Simulation summary

When Ba3 Ir2 O9 Y1 (space group #164) is calculated with r2SCAN, the saturation magnetic polarisation Js is 0.17 T and the spin polarisation P(EF) is -100 %. We ran r²SCAN+U on B2 Ni1 O6 Si1 (space group #148) and found that its saturation magnetic polarisation Js is 0.29 T. When Ca1 Co1 Ga4 Ni2 (space group #166) is calculated with r2SCAN, the saturation magnetic polarisation Js is 0.11 T and the spin polarisation P(EF) is 2 %. When Ce6Mg23Sn (space group Fm-3m) is calculated with r2SCAN, the saturation magnetic polarisation Js is 0.039 T and the spin polarisation P(EF) is 4 %. When Ca2 Na1 O6 Pu1 (space group #14) is calculated with r²SCAN+U, the saturation magnetic polarisation Js is 0.086 T. When Ce3 In1 (space group #221) is calculated with r2SCAN, the saturation magnetic polarisation Js is 0.47 T and the spin polarisation P(EF) is 70 %. When Hf2VPd9 (space group P4/mmm) is calculated with r2SCAN, the saturation magnetic polarisation Js is 0.11 T and the spin polarisation P(EF) is 62 %. We ran r2SCAN on Fe8 Nb1 Ta3 (space group #160) and found that its saturation magnetic polarisation Js is 1.22 T and its spin polarisation P(EF) is 42 %.